{"compound": "monoclinic Al10Co3Fe7", "space_group": "P2/m, monoclinic", "system": "(212) surface", "method": "DFT-r2SCAN", "work function Φ [eV]": 4.74}
{"compound": "orthorhombic Ru5VTa2", "space_group": "Pbam, orthorhombic", "system": "titanium incorporated on the vanadium sublattice (Ti_{V}), sublattice concentration 1/4", "method": "DFT (LDA)", "density of states N(E) averaged over approximately EF ± 0.4 eV [states/eV per atom]": 0.598}
{"compound": "cobalt triphosphide skutterudite", "system": "electrons", "method": "r2SCAN + SOC", "remark": "The undoped crystal's own electrons and holes change the coefficient by 10 μV/K or more up to 10²⁰ per cm³ at 300 K, up to 10²¹ at 600 K and up to 10²¹ at 900 K, and the second set's often at heavier doping and lower temperature too. Those values, of which some even have their sign reversed, hang on the overlap, and on giving electrons and holes the same relaxation time. r2SCAN can close a real gap. HSE06 gives these bands a gap of 0.17 eV", "peak τ-scaled power factor σS²/τ at 300 K [×10¹⁰ W/(m K² s)]": 24, "peak τ-scaled power factor σS²/τ at 600 K [×10¹⁰ W/(m K² s)]": 54, "peak τ-scaled power factor σS²/τ at 900 K [×10¹⁰ W/(m K² s)]": 66}
{"compound": "orthorhombic Zr2BaO5", "space_group": "Pnma, orthorhombic", "method": "r2SCANh", "calculated lowest direct bandgap [eV]": 5.50, "bandgap calculated with spin–orbit coupling (SOC) [eV]": 5.30, "D_calc [g/cc]": 5.35, "formation energy ΔEcp relative to the most competing phases [meV atom⁻¹]": 89}
{"compound": "tetragonal MgCa4Sr15", "space_group": "P4/mmm, tetragonal", "method": "DFT-r2SCAN", "atomisation energy per atom [eV per atom]": 1.82, "D_calc [g/cc]": 2.41}
{"compound": "cubic CsMnC3N3", "space_group": "Fm-3m, cubic", "method": "DFT-r2SCAN", "mean imaginary dielectric constant ε₂ due to interband transitions at wavelengths of 800 to 2500 nm": 2.9}
{"compound": "Hg4Ga2Te6IBr", "space_group": "Cm", "method": "r2SCAN+rVV10", "atomic volume [Å3/atom]": 33.6}
{"compound": "tetragonal InCu3Te4", "space_group": "P-4m2, tetragonal", "method": "r2SCAN+rVV10", "total DOS at the Fermi energy calculated with SOC [per eV per atom]": 0.45}
{"compound": "tetragonal TaMnBa2O6", "space_group": "I4/mmm, tetragonal", "method": "r2SCAN + SOC", "magnetic anisotropy constant K [MJ/m³]": 0.95, "magneto-crystalline anisotropy energy E_MCA [meV per magnetic atom]": 0.80}
{"compound": "tetragonal Fe8N", "space_group": "I4/mmm, tetragonal", "system": "(101) surface, slab thickness = 16.5 Å", "method": "DFT-PBEsol", "magnetization M [Bohr magnetons per atom]": 2.05}
{"compound": "orthorhombic PdTi5", "space_group": "Cmmm, orthorhombic", "method": "DFT-HSE06", "remark": "doubtful: it includes the strain energy of another functional's geometry", "formation energy [eV per atom]": -0.16}
{"compound": "trigonal Hf2ZrS3Se3", "space_group": "P3m1, trigonal", "system": "in the unit cell of ZrPt2S3Se3", "method": "r2SCAN+D3(BJ)", "lowest q = 0 optical phonon frequency ν_opt (minus sign if imaginary) [cm^-1]": 35.18}
{"compound": "KLiUSe3", "space_group": "Cmcm", "method": "r2SCAN+rVV10", "atomic volume [Å3/atom]": 26.8}
{"compound": "monoclinic C16H10N4", "space_group": "C2, monoclinic", "method": "r2SCAN+rVV10", "calculated lowest direct bandgap [eV]": 2.46}
{"compound": "hexagonal Ir3LaB2", "space_group": "P6/mmm, hexagonal", "method": "DFT-r2SCAN", "ΔSC [meV]": 0.64, "relative variation of the superconducting energy gap Δ [%]": 100, "London penetration depth λL [nm]": 68, "coherence length [nm]": 92, "phonon-enhanced Sommerfeld coefficient [mJ/(K² mol of formula units)]": 8.0, "density of states at the Fermi level for both spins [per eV per atom]": 0.30}
{"compound": "orthorhombic Pt2CaSr2", "space_group": "Immm, orthorhombic", "method": "DFT-r2SCAN", "electronic DOS at the Fermi energy [per eV per atom]": 0.37}
{"compound": "trigonal Cr3TbTe3", "space_group": "P-3m1, trigonal", "method": "DFT-r2SCAN", "remark": "4f levels left out", "calculated VBM–CBM gap [eV]": 0.00}
{"compound": "Sr5Cr3O12F", "space_group": "P63", "method": "r2SCAN+U", "mh* (ab plane) [m_e]": 32, "effective mass of holes in the c direction [m_e]": 41}
{"compound": "Bi_Si at the Y3Si5(0001)/Si(111) interface", "system": "1.3×10¹⁴/cm²", "method": "DFT-r2SCAN", "remark": "a lone dopant may differ; an idealized interface; this method failed its lab check", "energy difference ΔE for Si-site substitution in bulk-like Si, measured from the main interface site [eV]": 0.71, "energy at the substitutional site in the sixth Si atomic layer relative to the main interface site [eV]": 0.69, "E(Si site, 3rd atomic layer of Si) − E(main interface site) [eV]": 0.71, "solute energy relative to the main interface site (Si site, second atomic layer on the Si side) [eV]": 0.46, "ΔE (main interface site → interfacial interstitial site) [eV]": 0.22, "substitutional impurity energy in the first atomic plane of silicon, referenced to the principal interfacial site [eV]": 0.00}
{"compound": "hexagonal PdBaTe", "space_group": "P63/mmc, hexagonal", "method": "r2SCAN+rVV10", "formation energy relative to the convex hull [meV atom⁻¹]": 48, "atomisation energy per atom [eV per atom]": 4.42, "D_calc [g/cc]": 7.13, "formation energy with SOC [eV per atom]": -1.351}
{"compound": "monoclinic NbSb4", "space_group": "C2/c, monoclinic", "method": "DFT (LDA)", "density of states N(E) averaged over approximately EF ± 0.2 eV [states/eV per atom]": 0.502}
{"compound": "triclinic Mn3Sb4N4H10O2S8", "space_group": "P-1, triclinic", "method": "r2SCAN+rVV10", "formation energy [eV per atom]": -0.55}
{"compound": "orthorhombic ZrFeRbS3", "space_group": "Cmcm, orthorhombic", "method": "DFT-r2SCAN", "Bader volume averaged over Rb sites [Å3]": 26.7, "Bader volume averaged over Fe sites [Å3]": 12.3, "Bader volume averaged over Zr sites [Å3]": 12.9, "Bader volume averaged over S sites [Å3]": 28.7}
{"compound": "cubic AlZr3", "space_group": "Pm-3n, cubic", "method": "DFT-r2SCAN", "principal component of the electric field gradient at the zirconium site [×10²¹ V/m²]": 13.5, "η of the EFG at Zr": 0.00, "Zr quadrupolar coupling constant CQ (absolute value) [MHz]": 57.6, "max. NQR freq. (Zr) [MHz]": 17.3, "principal component of the electric field gradient at the aluminum site [×10²¹ V/m²]": 0.00}